First-principles data

Crystal & Space group & Functional & Result \\
\hline
Pb$_2$CdSnSe$_4$ & P3m1 & HSE06 & unit cell volume 287.6 Å³; number of atoms in the cell 8 \\
Ti$_3$Mo & Amm2 & r2SCAN & unit cell volume (8 atoms) 133.2 Å³; volume per atom 16.65 Å³ \\
AuCu$_3$O$_2$ & P2 & PBEsol+U & conventional cell volume (12 atoms) 162.0 Å³ \\
1T-niobium disulfide & - & GFN1-xTB (tight binding) & unit cell volume 46.00 Å³; number of atoms in the cell 3 \\
HfTa$_2$ & Fd$\bar{3}$m & AM05 & cell volume 464.3 Å³; number of formula units Z 8 \\
RbKSn$_8$P$_6$O$_{24}$ & R3 & MACE-MPA-0 (machine-learned potential) & unit-cell volume (hexagonal axes) 2250 Å³; number of formula units Z 3 \\
BaAg$_2$GaGe & I$\bar{4}$m2 & PBEsol & volume of the unit cell 229.3 Å³; number of atoms in the cell 10 \\
LaYS$_2$ & P4/mmm & PBEsol & cell volume 90.05 Å³; number of formula units Z 1 \\
Sr$_4$CaCl$_{10}$ & Immm & r2SCAN+rVV10 & cell volume V 819.6 Å³; number of formula units Z 2 \\
sodium bismuth sulfide & P4/mmm & MACE-MPA-0 (machine-learned potential) & unit cell volume 93.73 Å³; number of atoms in the cell 4 \\
nickel oxide hydroxide & Cm & r2SCAN+U+rVV10 & volume of the unit cell 64.72 Å³; number of atoms in the cell 8; volume per atom 8.090 Å³ \\
BiSF & P2$_1$/m & r2SCAN+rVV10 & conventional cell volume (6 atoms) 109.9 Å³; volume per atom 18.32 Å³ \\
YAu2Zn3 & P6/mmm & PBEsol & conventional cell volume (Z = 1) 105.1 Å³ \\
zinc oxide & - & r2SCAN & volume of the conventional unit cell (4 atoms) 47.24 Å³; volume per atom 11.81 Å³ \\
simple cubic Ge & Pm-3m & PBEsol & volume of the conventional unit cell 19.01 Å³; number of atoms in the cell 1 \\
Ti$_2$MoGe$_2$Si$_4$ & C222 & r2SCAN & unit cell volume 257.3 Å³; number of formula units Z 2 \\
Sc$_2$HfN$_3$ & P$\bar{3}$m1 & r2SCAN & unit cell volume (6 atoms) 68.74 Å³ \\
InGaGe$_2$Te & C222$_1$ & r2SCAN+rVV10 & unit cell volume (40 atoms) 1108 Å³; volume per atom 27.70 Å³ \\
silver sulphide & Cmcm & PBEsol & cell volume 231.8 Å³; number of atoms in the cell 12; volume per atom 19.31 Å³ \\
BaSr$_2$Mg$_2$As$_4$ & C2/m & HSE06 & volume of the conventional unit cell 497.2 Å³; number of atoms in the cell 18 \\
CaInVF6 & P312 & HSE06 & cell volume (9 atoms) 165.1 Å³ \\
CsKAgAs & Ama2 & r2SCAN+SOC & volume of the unit cell 541.4 Å³; number of formula units Z 4 \\
Tl$_3$SeO$_4$F & I4/mcm & SevenNet-0 (machine-learned potential) & unit cell volume 708.8 Å³; number of formula units Z 4; volume per atom 19.69 Å³ \\
CoNi$_3$Ag$_4$ & R3m & EAM (force field) & unit cell volume (hexagonal axes) 346.5 Å³; number of atoms in the cell 24 \\